Ia-3 La2O3(110) on Im-3m W(110)
functional: r²SCAN+rVV10
remark: carriers leaked into the film; an idealized interface; this method failed its lab check
relaxed-ion inverse interface capacitance: -0.6 m²/F
ΔEOT (relaxed ions): -0.2 Å

body-centered cubic W (100) with an AlN (10-10) overlayer
functional: r²SCAN+rVV10
remark: an idealized interface; this method failed its lab check
relaxed-ion inverse interface capacitance: -1.3 m²/F
ΔEOT (relaxed ions): -0.5 Å

Cu (110) with a BaZrO3 (110) overlayer
functional: r²SCAN+rVV10
remark: it rests on a soft mode; an idealized interface; this method failed its lab check
relaxed-ion inverse interface capacitance: 0.8 m²/F
ΔEOT (relaxed ions): 0.3 Å

Mo (110) with an YF3 (010) overlayer
functional: r²SCAN+rVV10
remark: an idealized interface; this method failed its lab check
relaxed-ion inverse interface capacitance: 0.2 m²/F
ΔEOT (relaxed ions): 0.1 Å